First-principles data

crystal & symmetry & system & functional & resistivity due to phonon scattering at 300 K, calculated with the r2SCAN functional and any correction for spin-orbit interaction [micro-ohm cm] & electron λ$_{mfp}$ (300 K, r2SCAN, any SOC correction applied) [nm] \\
\hline
Sc3O4 & Pm-3m & spin-orbit: if heavy & phonons alone in r2SCAN, at 300 K & 16.98 & 10.4 \\